{"compound": "Ga4Al2P3Sb3", "space_group": "P-4m2, No. 115", "method": "SevenNet-0 (machine-learned potential)", "unit cell volume (12 atoms) [Å³]": 297.7, "volume per atom [Å³]": 24.81}